DFT results

- AcRhH6 (R-3m), Ti_Rh, on 1 of 4 sublattice sites: r2SCAN meta-GGA calculated widest gap in the density of states around EF 1.191 eV, calculated E_LUMO − E_HOMO 0.696 eV
- Y4CoSe2S (P2/m): r2SCAN meta-GGA C44 56.9 GPa, C55 53.9 GPa, C66 45.1 GPa, C15 -8.3 GPa, C25 17.8 GPa, C35 2.2 GPa